Simulation summary

BiAs3 (R-3m) by r²SCAN+rVV10 -> conventional cell volume (hexagonal axes, 24 atoms) 629.5 Å³
CsTbCdSe3 (cesium terbium cadmium selenide) (Cmcm, no. 63) by SCAN -> conventional cell volume (Z = 4) 762.5 Å³, volume per atom 31.77 Å³
CaI2 (Pnnm) by GGA-PBEsol -> conventional cell volume 239.3 Å³, number of formula units Z 2, volume per atom 39.88 Å³
PdTa2S2Se4 (C2/m, no. 12) by PBE+D3(BJ) -> conventional cell volume 369.7 Å³, number of formula units Z 2
CaCo2Ga (P63/mmc) by r²SCAN -> conventional cell volume 150.6 Å³, number of atoms in the cell 8
nickeline (NiAs) by LDA -> conventional cell volume 54.00 Å³, number of formula units Z 2, volume per atom 13.50 Å³
Hf2SnSe6 (hafnium tin selenide) (P-31m, no. 162) by rev-vdW-DF2 -> conventional cell volume 229.8 Å³, number of atoms in the cell 9
LaMg2RuO6 (lanthanum magnesium ruthenium oxide) (R-3, no. 148) by r²SCAN+rVV10 -> conventional cell volume (hexagonal axes) 391.8 Å³, number of atoms in the cell 30, volume per atom 13.06 Å³
RbInCrF4 (rubidium indium chromium fluoride) (Cm, no. 8) by r²SCAN -> conventional cell volume (14 atoms) 270.5 Å³, volume per atom 19.32 Å³
Zn4Te2SSe (Amm2, no. 38) by GGA-PBEsol -> conventional cell volume 387.8 Å³, number of formula units Z 2
Na3Sb (sodium antimonide) (Pmm2, no. 25) by SevenNet-l3i5 (machine-learned potential) -> conventional cell volume 113.9 Å³, number of formula units Z 1
Rb2Mn3S4 (rubidium manganese sulfide) (Cm, no. 8) by r²SCAN -> conventional cell volume 436.3 Å³, number of formula units Z 2
TmAuGe (P63mc) by SevenNet-l3i5 (machine-learned potential) -> conventional cell volume 124.1 Å³, number of formula units Z 2, volume per atom 20.68 Å³
Na2Li2OS (R-3m, no. 166) by GGA-PBE -> conventional cell volume (hexagonal axes, Z = 3) 301.6 Å³, volume per atom 16.75 Å³
Co-Fe-Ni compound Co4Fe3Ni (P-4m2, no. 115) by MEAM (force field) -> conventional cell volume 91.01 Å³, number of formula units Z 1
ZnTe (P63mc) by PET-OMAD-S (machine-learned potential) -> conventional cell volume 224.1 Å³, number of atoms in the cell 8
CaAl2Se3S (Ccc2, no. 37) by r²SCAN -> conventional cell volume 689.6 Å³, number of formula units Z 4, volume per atom 24.63 Å³
Rb2U2NpS6 (C2/m) by r²SCAN+rVV10 -> conventional cell volume 673.4 Å³, number of atoms in the cell 22
Mg2TaN3 (magnesium tantalum nitride) (C2/c, no. 15) by GGA-PBEsol -> conventional cell volume 292.9 Å³, number of atoms in the cell 24
Zr5AsP4 (Immm) by r²SCAN -> conventional cell volume 377.6 Å³, number of formula units Z 2
La-Be-Al compound LaBeAl (P-6m2, no. 187) by r²SCAN -> conventional cell volume 68.40 Å³, number of atoms in the cell 3
Si3GeO8 (Immm, no. 71) by GGA-PBEsol -> conventional cell volume 198.0 Å³, number of formula units Z 2
NiCuTe (F-43m) by HSE -> conventional cell volume 197.5 Å³, number of formula units Z 4
CsLiZnS2 (cesium lithium zinc sulfide) (I-4m2, no. 119) by PET-OMAD-S (machine-learned potential) -> conventional cell volume 221.4 Å³, number of formula units Z 2